DFT results

When Pd3V2S8 in P-3m1, trigonal is calculated with PET-OMat-S+D3(BJ) (machine-learned potential), the conventional cell volume (13 atoms) is 271.0 Å³.
When BaGaBi2 in Cmcm, orthorhombic is calculated with r²SCAN, the conventional cell volume (16 atoms) is 558.6 Å³.
When MnPdAu in I4mm, tetragonal is calculated with r²SCAN, the conventional cell volume is 94.44 Å³, the number of formula units Z is 2 and the volume per atom is 15.74 Å³.
We ran PET-OMat-S (machine-learned potential) on α-AlF3 and found that its conventional cell volume (hexagonal axes) is 277.9 Å³, its number of atoms in the cell is 24 and its volume per atom is 11.58 Å³.
When SnGe2Si5 in I-42m, tetragonal is calculated with r2SCAN50, the conventional cell volume is 348.4 Å³ and the number of formula units Z is 2.
When LiAuB2C2 in P-3m1, trigonal is calculated with SevenNet-l3i5 (machine-learned potential), the conventional cell volume (6 atoms) is 59.84 Å³ and the volume per atom is 9.974 Å³.
We ran GGA-PBEsol on Tl2MnCl2Br4 in I4/mmm, tetragonal and found that its conventional cell volume (Z = 2) is 483.8 Å³.
When Pb3CdSn2S6 in Cmmm, orthorhombic is calculated with r²SCAN, the conventional cell volume is 600.9 Å³ and the number of formula units Z is 2.
When In4NP2Sb in P-4m2 is calculated with GGA-PBE, the conventional cell volume is 204.2 Å³, the number of formula units Z is 1 and the volume per atom is 25.52 Å³.
When Fe3GaSn2 in P6/mmm, hexagonal is calculated with MACE-MPA-0 (machine-learned potential) (remark: not the ground state), the conventional cell volume is 102.1 Å³ and the number of formula units Z is 1.
We ran PBE+U on Gd5Sn2Ge2 in Cmce, orthorhombic and found that its conventional cell volume (Z = 4) is 990.0 Å³.
When ordered Zr0.25Ti0.75O2 in P2, monoclinic is calculated with AM05, the conventional cell volume is 128.4 Å³ and the number of atoms in the cell is 12.